DFT results

We ran SevenNet-l3i5 (machine-learned potential) on CaZn₅O₆ in P-4m2 and found that its unit cell volume is 158.3 Å³, its number of atoms in the cell is 12 and its volume per atom is 13.19 Å³.
We ran DFT-PBEsol on 4H-Ge and found that its unit cell volume (8 atoms) is 183.8 Å³ and its volume per atom is 22.97 Å³.